DFT results

Ni3Cd (I4/mmm, no. 139), lattice fixed to that of Ni3Zn
functional: PBEsol+DMFT
Sommerfeld coefficient γ: 28.636 mJ/(mol K²)

PbHgO3 (R-3, no. 148)
functional: DFT (r2SCAN)
ΔE_hull: 37 meV/atom
cohesive energy: 3.06 eV per atom
DOS(EF): 0.05 per eV per atom
band value of the electronic specific heat coefficient: 0.65 mJ/(mol K²)
density: 10.43 g cm⁻³
formation energy E_f calculated with spin–orbit coupling (SOC): -0.648 eV per atom

Fe5Si3 (I4/mcm, no. 140)
functional: DFT (r2SCAN)
ΔE_hull: 9 meV/atom
cohesive energy: 4.90 eV per atom
DOS(EF): 0.37 per eV per atom
band value of the electronic specific heat coefficient: 7.04 mJ/(mol K²)
density: 6.67 g cm⁻³
observed: Fe5Si3 (Mn5Si3 type, P63/mcm): density 6.46 g/cm³

Ag2ZnSiO4 (Pc), element: Ag
functional: r2SCAN, harmonic
first phonon band gap edge ratio from r2SCAN (upper/lower, 1 when there is no gap): 1.02
zero-point energy (r2SCAN): 64.1 meV/atom
r²SCAN-calculated S_vib at 298 K: 212.8 J/(mol K)
Ag phonon band center from r2SCAN: 75 cm⁻¹
average force constant of the Ag atoms from the r2SCAN meta-GGA: 51 N/m

Ru3Co3Ni2Al4 (P2/m, no. 10)
functional: PBEsol+DMFT
Sommerfeld coefficient γ: 44.81 mJ/(mol K²)

Al4SnS7 (Pmn2_1, no. 31)
functional: DFT (r2SCAN)
constant-volume heat capacity at 50 K: 62 J/(mol K)
constant-volume heat capacity at 100 K: 132 J/(mol K)
constant-volume heat capacity at 200 K: 217 J/(mol K)
constant-volume heat capacity at 298 K: 254 J/(mol K)
constant-volume heat capacity at 600 K: 287 J/(mol K)
constant-volume heat capacity at 1000 K: 295 J/(mol K)

Fe5B2Si (I4/mcm, no. 140), uniaxial strain ε = +0.8% along [100]
functional: PBEsol+DMFT
Sommerfeld coefficient γ: 94.88 mJ/(mol K²)

TlAl2Br8 (C2/m, no. 12)
functional: r2SCAN+rVV10
ΔE_hull: 55 meV/atom
cohesive energy: 3.03 eV per atom
DOS(EF): 0.38 per eV per atom
band value of the electronic specific heat coefficient: 9.7 mJ/(mol K²)
density: 4.10 g cm⁻³
formation energy E_f calculated with spin–orbit coupling (SOC): -1.045 eV per atom